{"formula": "FePt₆Zn", "sg": "P4/mmm", "xc": "DFT (r2SCAN)", "energy above hull [meV/atom]": 0.0, "cohesive energy [eV/atom]": 5.37, "states at Fermi level [per eV per atom]": 0.77, "unenhanced Sommerfeld coefficient [mJ/(mol K²)]": 14.56, "density [g/cm³]": 18.23, "formation energy with spin-orbit coupling [eV/atom]": -0.321}
{"formula": "Ba₆SrCa₈", "sg": "R3̄", "xc": "DFT (r2SCAN)", "energy above hull [meV/atom]": 60, "cohesive energy [eV/atom]": 2.00, "states at Fermi level [per eV per atom]": 0.68, "unenhanced Sommerfeld coefficient [mJ/(mol K²)]": 23.9, "density [g/cm³]": 2.59}